r2SCAN + spin-orbit coupling predicts that RuCo3 (No. 194) has an orbital moments (spins along c, Co) of 0.095 μB and an orbital moments (spins along a, Co) of 0.099 μB.